{"formula": "LaTiTeO6", "sg": "P312", "xc": "DFT (r2SCAN)", "B/G": 2.58, "P-wave velocity V_P [km/s]": 6.13, "transverse sound velocity [km/s]": 3.10, "average elastic wave velocity v_m [km/s]": 3.47, "Debye temperature [K]": 430, "minimum lattice thermal conductivity κ_min [W m⁻¹ K⁻¹]": 1.2}
{"formula": "Sm2C3N6", "sg": "C2/m, No. 12", "xc": "DFT (r2SCAN)", "B/G": 2.59, "P-wave velocity V_P [km/s]": 5.80, "transverse sound velocity [km/s]": 2.93, "average elastic wave velocity v_m [km/s]": 3.28, "Debye temperature [K]": 410, "minimum lattice thermal conductivity κ_min [W m⁻¹ K⁻¹]": 1.1}